At the RPBE level, the Zn₂₃Gd₆(110) surface (Fm3̄m) shows an OH adsorption energy (RPBE) of -2.12 eV, a Cl adsorption energy (RPBE) of -2.71 eV and a difference in adsorption energy (Cl minus OH) calculated with the RPBE functional of -0.596 eV.